Simulation summary

- KTlFe2Cl8 (C2/m): r²SCAN+U+rVV10 sizes of spin moments (with spin-orbit coupling, Fe) 3.90 μB
- α-Sr: r2SCAN longitudinal speed of sound 2.62 km/s, transverse speed of sound 1.32 km/s, Debye temperature 112 K [observed: longitudinal speed of sound = 2780 m/s (α (Cu type, fcc)), transverse speed of sound = 1520 m/s, Debye temperature = 148 K (fcc)]
- ordered In0.5Ga0.5As0.5P0.5 (R3m), (10-11) face, As termination above Ga and, on the other side, In termination above P: r²SCAN+rVV10 mean surface energy 0.89 J/m², mean tensile surface stress averaged over directions 1.0 N/m
- Ir2CuB2 (P-3m1): r2SCAN shear modulus 59 GPa, Young's modulus 162 GPa
- Fe2B2O5 (P-1): vdW-DF2 volume 11 Å³ per atom
- FeSi4P4 (P1): r2SCAN nearest neighbours (Si–P) 2.22 Å, nearest neighbours (Fe–Si) 2.25 Å
- SrCu2F8 (I422): r²SCAN + SOC (remark: The holes are so heavy that they may hop rather than move in bands, which the calculation assumes) undoped conductivity over relaxation time (900 K) 8e-05 ×10¹⁸ per Ω m s
- BeCdSi2As4 (I-4), -2.25% uniaxial deformation along [001]: HSE06 computed smallest direct gap 1.818 eV, energy relative to the unstrained cell 2.850 meV/atom, uniaxial stress, positive in tension -1.853 GPa
- YVO2(SeO3)2 (Aem2): r²SCAN shifted to the HSE06 gap computed onset above band gap 0.49 eV, onset of direct absorption at 10 per μm 3.18 eV, direct absorption at 589 nm 0.00 per μm, efficiency of an ideal solar cell 0.5 μm thick by direct absorption 4.2 %
- Zr2CoSi (Amm2): r2SCAN nearest neighbours (Co–Si) 2.46 Å, nearest neighbours (Zr–Co) 2.72 Å, nearest neighbours (Zr–Si) 2.74 Å
- BaAs2O6 (C2/c), chromium substitutional on arsenic (CrAs), 4e site (0, 0.69, 0.25): r²SCAN with HSE06 band edges transition level above valence band (-2/-3) 4.72 eV, transition level below conduction band (-2/-3) 0.28 eV
- Rb2AgMg2F7 (I4/mmm): r2SCAN computed least direct gap 4.05 eV
- scheelite-type CaMoO4, chlorine substitutional on oxygen (ClO): r²SCAN with HSE06 band edges (remark: further charges may be stable) unpaired electrons (charge +1) 0.00, unpaired electrons (charge 0) 1
- BaSrAuAs (F-43m), 300 K: r²SCAN+rVV10 median free path (heat carriers) 3.9 nm, median speed (heat carriers) 1.5 km/s, median lifetime (heat carriers) 2.9 ps
- V4InC2As (P-6m2): r2SCAN shear modulus 113 GPa, Young's modulus 275 GPa, Poisson ratio 0.21, density 6.90 g/cm³, hydrostatic bulk modulus 159 GPa, universal anisotropy index 0.16
- BaRuIn2Ga (P4/mmm): r2SCAN width of hyperbolic range 0.00 eV, mean interband ε2 from 800 to 2500 nm 7.7